Simulation summary

Compound, Space group, Method, Result
TaZr3C2N2, "Cmmm, No. 65", optB88-vdW, unit cell volume (Z = 2) 192.9 Å³; volume per atom 12.06 Å³
V5Cr4Fe, P4/mmm, r2SCAN, unit cell volume (Z = 1) 127.0 Å³